Simulation summary

We ran OFR2 on TiCo4Pt (F-43m) (-1% biaxial strain in the (111) plane) (remark: doubtful) and found that its density of states within about 0.2 eV of the Fermi energy is 1.332 states/eV per atom, its electron spin polarization in an energy window around EF is -71.44 % and its maximum site-projected spin moment is 1.527 μB.
We ran WC on Mg4PtPd2Ag (R-3m) and found that its density of states within about 0.2 eV of the Fermi energy is 0.363 states/eV per atom.
When Cu3AsSe4 (Pm) (on the lattice of Cu3AsS4) is calculated with r2SCAN meta-GGA, the density of states within about 0.2 eV of the Fermi energy is 0.517 states/eV per atom.
When a (11-20)-oriented surface of RuIr (P-6m2) (6.8 Å film) is calculated with HSE06 hybrid DFT, the density of states within about 0.2 eV of the Fermi energy is 0.960 states/eV per atom.
We ran OFR2 on GeSi2C2Sn (I-4m2) and found that its density of states within about 0.2 eV of the Fermi energy is 0.151 states/eV per atom.
We ran DFT (PBEsol) on Nb4Cu (Fmmm) and found that its density of states within about 0.2 eV of the Fermi energy is 0.892 states/eV per atom, its Hill shear modulus is 51.64 GPa, its Young's modulus (Voigt–Reuss–Hill average) is 141.3 GPa, its VRH Poisson's ratio is 0.368, its polycrystalline longitudinal sound velocity is 5.294 km s⁻¹ and its vt (polycrystal) is 2.419 km s⁻¹.
We ran DFT (PBEsol) on Fe4Pt5 (I4/mmm) and found that its density of states within about 0.2 eV of the Fermi energy is 1.042 states/eV per atom, its electron spin polarization in an energy window around EF is -51.84 % and its maximum site-projected spin moment is 2.895 μB.
When Hf5Co (Cmmm) (on the lattice of Nb5Co) is calculated with DFT-LDA, the density of states within about 0.2 eV of the Fermi energy is 0.946 states/eV per atom.
When EuNi2In2 (C2/m) is calculated with HSE06 hybrid DFT, the density of states within about 0.2 eV of the Fermi energy is 0.426 states/eV per atom, the electron spin polarization in an energy window around EF is 5.14 %, the Hill shear modulus is 25.52 GPa, the Young's modulus (Voigt–Reuss–Hill average) is 67.32 GPa, the maximum site-projected spin moment is 6.927 μB and the VRH Poisson's ratio is 0.319.
We ran rVV10+SOC on CoGa2S4 (P-3m1) and found that its density of states within about 0.2 eV of the Fermi energy is 0.242 states/eV per atom, its maximum site-projected spin moment is 0.915 μB and its maximum on-site orbital magnetic moment (absolute value) is 0.043 μB.
When a (100)-oriented surface of TaPd (P4/nmm) (4.9 Å film) is calculated with rVV10, the density of states within about 0.2 eV of the Fermi energy is 0.961 states/eV per atom.
When HfAuAl (P63/mmc) is calculated with HSE12, the density of states within about 0.2 eV of the Fermi energy is 0.324 states/eV per atom, the Hill shear modulus is 80.20 GPa, the Young's modulus (Voigt–Reuss–Hill average) is 203.2 GPa, the stiffness matrix element C11 is 271.8 GPa, the stiffness matrix element C12 is 94.53 GPa and the stiffness matrix element C13 is 103.1 GPa.
When body-centered tetragonal indium (+3% uniaxial strain along [001], other dimensions held) is calculated with DFT (PBEsol), the density of states within about 0.2 eV of the Fermi energy is 0.425 states/eV per atom and the Fermi-surface average of vF is 15.52 10⁵ m/s.
We ran optB88-vdW on HfNbTi2C4 (Cmmm) and found that its density of states within about 0.2 eV of the Fermi energy is 0.261 states/eV per atom.
When Ag7Pt (Fm-3m) is calculated with MS2, the density of states within about 0.2 eV of the Fermi energy is 0.231 states/eV per atom.
We ran DFT (PBEsol) on B33 NiTi (Cmcm) and found that its density of states within about 0.2 eV of the Fermi energy is 0.680 states/eV per atom and its Fermi-surface average of vF is 2.147 10⁵ m/s.
When LaAuZn2Ge (I4mm) is calculated with WC, the density of states within about 0.2 eV of the Fermi energy is 0.416 states/eV per atom.
When Ca2Pt (R-3m) (on the lattice of Ba2Pt) is calculated with r2SCAN meta-GGA, the density of states within about 0.2 eV of the Fermi energy is 0.485 states/eV per atom and the Fermi-surface average of vF is 4.257 10⁵ m/s.
When Y2Pt3Pd3 (Pmmm) is calculated with r2SCAN meta-GGA, the density of states within about 0.2 eV of the Fermi energy is 0.630 states/eV per atom.
When NiRh2Ti3 (P-3m1) is calculated with SCAN, the density of states within about 0.2 eV of the Fermi energy is 1.048 states/eV per atom.
When Cu2Co7Ni (P3m1) (at 20 GPa) is calculated with DFT (PBEsol), the density of states within about 0.2 eV of the Fermi energy is 0.799 states/eV per atom, the electron spin polarization in an energy window around EF is -58.70 % and the maximum site-projected spin moment is 1.566 μB.
When PuIn2 (Fd-3m) is calculated with DFT (PBEsol), the density of states within about 0.2 eV of the Fermi energy is 2.440 states/eV per atom, the electron spin polarization in an energy window around EF is 83.15 % and the maximum site-projected spin moment is 5.436 μB.
We ran HSEsol+SOC on Zr2Te (Cmcm) (+1.5% biaxial strain in the (010) plane) and found that its density of states within about 0.2 eV of the Fermi energy is 0.430 states/eV per atom.
We ran DFT-LDA on CuBi (Pmma) and found that its density of states within about 0.2 eV of the Fermi energy is 0.350 states/eV per atom.